Calculated properties

1. inverse weberite MnFeF5·2H2O: r²SCAN+U vibrational free energy (50 K) 133 meV/atom, vibrational free energy (100 K) 131 meV/atom, vibrational free energy (200 K) 121 meV/atom, vibrational free energy (298 K) 104 meV/atom, vibrational free energy (600 K) 21 meV/atom, vibrational free energy (1000 K) -139 meV/atom
2. tetragonal Al2TeSe2 [I4_1md]: r²SCAN+rVV10 vibrational free energy (50 K) 36 meV/atom, vibrational free energy (100 K) 31 meV/atom, vibrational free energy (200 K) 11 meV/atom, vibrational free energy (298 K) -19 meV/atom, vibrational free energy (600 K) -152 meV/atom, vibrational free energy (1000 K) -388 meV/atom
3. tetragonal Ba2WS5 [I4mm]: r²SCAN+rVV10 vibrational free energy (50 K) 32 meV/atom, vibrational free energy (100 K) 27 meV/atom, vibrational free energy (200 K) 5 meV/atom, vibrational free energy (298 K) -27 meV/atom, vibrational free energy (600 K) -169 meV/atom, vibrational free energy (1000 K) -415 meV/atom
4. monoclinic SrHfTe3 [C2/m]: r²SCAN+rVV10 vibrational free energy (50 K) 17 meV/atom, vibrational free energy (100 K) 10 meV/atom, vibrational free energy (200 K) -20 meV/atom, vibrational free energy (298 K) -62 meV/atom, vibrational free energy (600 K) -235 meV/atom, vibrational free energy (1000 K) -525 meV/atom
5. tetragonal Ca4SnS5 [I4]: DFT-r2SCAN vibrational free energy (50 K) 33 meV/atom, vibrational free energy (100 K) 30 meV/atom, vibrational free energy (200 K) 14 meV/atom, vibrational free energy (298 K) -14 meV/atom, vibrational free energy (600 K) -140 meV/atom, vibrational free energy (1000 K) -367 meV/atom
6. alpha-Mg2C3: DFT-r2SCAN vibrational free energy (50 K) 96 meV/atom, vibrational free energy (100 K) 96 meV/atom, vibrational free energy (200 K) 90 meV/atom, vibrational free energy (298 K) 78 meV/atom, vibrational free energy (600 K) 11 meV/atom, vibrational free energy (1000 K) -130 meV/atom
7. cubic Nd2Zr2O7 [Fd-3m]: DFT-r2SCAN vibrational free energy (50 K) 59 meV/atom, vibrational free energy (100 K) 57 meV/atom, vibrational free energy (200 K) 46 meV/atom, vibrational free energy (298 K) 27 meV/atom, vibrational free energy (600 K) -69 meV/atom, vibrational free energy (1000 K) -253 meV/atom
8. rhombohedral Rh2O3 [R-3c]: DFT-r2SCAN vibrational free energy (50 K) 77 meV/atom, vibrational free energy (100 K) 76 meV/atom, vibrational free energy (200 K) 70 meV/atom, vibrational free energy (298 K) 58 meV/atom, vibrational free energy (600 K) -13 meV/atom, vibrational free energy (1000 K) -161 meV/atom